Simulation summary

[HSEsol] In15PbTe8S16 [Cm]: unit-cell volume (Z = 4) = 5075 Å³
[GGA-PBEsol] Al2Hf5C3 [R-3m]: cell volume (hexagonal axes) = 465.0 Å³, number of atoms in the cell = 30, volume per atom = 15.50 Å³
[r²SCAN] GaMnAg2Te4 [Pmn21]: unit cell volume (16 atoms) = 448.3 Å³
[GGA-PBE] V2N [P-3m1]: conventional cell volume (Z = 1) = 32.01 Å³, volume per atom = 10.67 Å³
[r2SCAN+D4] HfOHN [Pnma]: volume of the unit cell (16 atoms) = 166.7 Å³
[r²SCAN] RhSc2Sb [Cmcm]: unit cell volume (Z = 4) = 341.0 Å³
[r²SCAN] Ni3Pt4IrSi4 [Pm]: unit-cell volume (Z = 1) = 155.8 Å³, volume per atom = 12.98 Å³
[r2SCAN+U] Mn5Mg7O12 [P3m1]: unit cell volume (24 atoms) = 240.0 Å³
[r2SCAN+D3(BJ)] C20H14N2S6 [P21/c]: unit cell volume = 973.8 Å³, number of formula units Z = 2
[SevenNet-0 (machine-learned potential)] AlGaO3 [R3c]: cell volume (hexagonal axes) = 280.6 Å³, number of formula units Z = 6, volume per atom = 9.352 Å³
[r²SCAN] Ta3Sb [Pm-3n]: unit cell volume = 146.3 Å³, number of formula units Z = 2, volume per atom = 18.29 Å³
[LAK] BaIrRhC2 [I-4m2]: cell volume V = 166.9 Å³, number of atoms in the cell = 10